Computed values

Q: What does r2SCAN with HSE06 band edges give for Mg incorporated on the In sublattice (MgIn) in In5RbS8 (C2/m) (2d position, fractional coordinates 0, 0.5, 0.5)?
A: The (+1/-1) transition level above the valence band is 0.46 eV and the (+1/-1) transition level below the conduction band is 1.87 eV.

Q: What does r2SCAN+SOC give for hole transport in AgCd2InS4 (I-42m) (remark: The undoped crystal's own electrons and holes change the coefficient by 10 μV/K or more up to 10¹⁸ per cm³ at 900 K, and the second set's often at heavier doping and lower temperature too. Those values hang on the gap, and on giving electrons and holes the same relaxation time. r2SCAN usually makes a gap too narrow. HSE06 gives these bands a gap of 1.77 eV)?
A: The (PF/τ)_max (300 K, abs(S) ≥ 100 μV/K) is 14 ×10¹⁰ W/(m K² s).

Q: What does HSE06+D3(BJ) give for C12H14Cl4N4O2Pt (P-1) (at 4.5 GPa) (remark: doubtful)?
A: The hole effective mass m_h* harmonically averaged over directions is 5.273 m0.

Q: What does r2SCAN with HSE06 band edges give for interstitial K in KSnO(PO4) (Pna21) (in the growth that favours it most) (remark: further charges may be stable)?
A: The energy of defect formation with the Fermi level at the gap centre is -0.22 eV.

Task: estimate the r2SCAN+rVV10 result for hexagonal BN (0001) on a hexagonal CdSe (0001)A substrate.
Answer: work per unit area to separate the interface into two free surfaces 0.35 J/m^2, shortest interatomic distance across the interface 3.21 Å and interface dipole Δ -0.63 eV

Task: estimate the r2SCAN meta-GGA result for NaPZn (P4/nmm) (absolute temperature 300 K).
Answer: lattice thermal conductivity κ_L of an individual 100 nm crystallite along the a axis 2.9 W m⁻¹ K⁻¹, lattice contribution to the thermal conductivity along b within one grain of size 100 nm 2.9 W m⁻¹ K⁻¹ and κ_L ∥ c (within one 100 nm grain) 1.6 W m⁻¹ K⁻¹

Task: estimate the r2SCAN meta-GGA result for SrCa3Cu (P21/m).
Answer: site magnetic moment (max.) 0.06 Bohr magnetons, volume magnetization μ_0M 0.00 T and abs(P(E_F)) 0.00 %

Task: estimate the r2SCAN meta-GGA result for Fe3Al deposited on a-HfO2 (remark: a learned potential made the glass).
Answer: vacuum WF of the gate electrode with the dielectric removed 4.21 eV and unrelaxed work of separation 2.40 J/m^2

Task: estimate the r2SCAN+U+rVV10 result for Ni(NH2SO3)2·4H2O (P-1).
Answer: total magnetic moment per atom 0.07 μ_B/atom

Task: estimate the HSE06 hybrid DFT result for CaO3 (Aea2).
Answer: calculated E_g (direct) 4.68 eV

Task: estimate the DFT (PBEsol) result for LuNbO4 (P2_1/c) (remark: without LO-TO splitting).
Answer: top zone-centre optical mode 807 1/cm

Q: What does r2SCAN meta-GGA give for NbSn5 (Pmma)?
A: The ε_2^inter(3 eV) is 21 and the ε_2^inter(5 eV) is 7.9.